Calculated properties

Sr2SnGe (space group Amm2) by r2SCAN meta-GGA -> bulk modulus 39 GPa
Sr2AuIn3 (space group Fmmm) by r2SCAN meta-GGA -> interband ε2 (0.5 eV) 24, interband ε2 (0.75 eV) 24, interband ε2 (1 eV) 25, interband ε2 (1.25 eV) 25, interband ε2 (1.5 eV) 19, interband ε2 (2 eV) 15
PdRhSi2 (space group Pmc21) by r2SCAN meta-GGA -> interband ε2 (3 eV) 17, interband ε2 (5 eV) 11
HfZr2Al (space group I4/mmm) by rev-vdW-DF2 -> density of states within about 0.2 eV of the Fermi level 0.834 states/eV per atom, mean Fermi velocity 3.336 10⁵ m/s
AuRh3 (space group Pm-3m) by r2SCAN meta-GGA -> bulk modulus 241 GPa
GeVZr (space group I4/mmm), neutral germanium monovacancy, Ge-rich conditions by r2SCAN meta-GGA -> defect formation energy 4.08 eV
AgCl8Na2Sb (space group P2/m) by r²SCAN+rVV10 -> field gradient Vzz (Na) 0.93 ×10²¹ V/m², field gradient's asymmetry (Na) 0.10, quadrupole coupling size (Na) 2.35 MHz, highest NQR line (Na) 1.18 MHz, field gradient Vzz (Ag) -16.6 ×10²¹ V/m², field gradient's asymmetry (Ag) 0.45
AlMn2Mo (space group Fm-3m), (110) surface plane, 4.1 Å slab by PBEsol+SOC (remark: doubtful: it includes the strain energy of another functional's geometry) -> surface energy 2.17 J/m2